Simulation summary

At the GGA-PBEsol level, triclinic BaKNaO4Sn (space group P-1) shows a unit cell volume (Z = 2) of 265.4 Å³. At the MACE-MPA-0 (machine-learned potential) level, rhombohedral As4Ga5Sb (space group R3m) shows a unit cell volume (hexagonal axes) of 744.9 Å³, a number of formula units Z of 3 and a volume per atom of 24.83 Å³. According to r²SCAN, rhombohedral C3N4Zr7 (space group R-3m) has a unit cell volume (hexagonal axes) of 526.2 Å³ and a number of formula units Z of 3. At the GGA-PBEsol level, rhombohedral PbSeSnTe (space group R3m) shows a unit cell volume (hexagonal axes, Z = 3) of 356.6 Å³ and a volume per atom of 29.72 Å³.